Calculated properties

Within PET-OMAD-S (machine-learned potential), Au2HfS2Se in C2/m is found to have a cell volume of 570.2 Å³, a number of atoms in the cell of 24 and a volume per atom of 23.76 Å³.
HfTaN2 in Amm2 was studied in PET-OMat-S (machine-learned potential), where its cell volume equals 268.0 Å³ and its number of atoms in the cell equals 24.
Within r2SCAN, V4Co4Ni in I4/mmm, no. 139 is found to have a cell volume of 203.7 Å³ and a number of formula units Z of 2.
pyrite-type magnesium ditelluride was studied in r2SCAN+rVV10, where its cell volume equals 349.6 Å³, its number of formula units Z equals 4 and its volume per atom equals 29.13 Å³.
Within PBEsol, monoclinic calcium carbide-III is found to have a cell volume of 188.4 Å³ and a number of atoms in the cell of 12.
Tl3InTiGeO10 in P21/m, no. 11 was studied in HSEsol, where its cell volume equals 381.1 Å³ and its number of atoms in the cell equals 32.
Within PBEsol, LiBeAs in P63/mmc, no. 194 is found to have a cell volume (Z = 2) of 90.68 Å³.
alpha-silicon nitride was studied in PBEsol, where its cell volume (Z = 4) equals 294.9 Å³ and its volume per atom equals 10.53 Å³.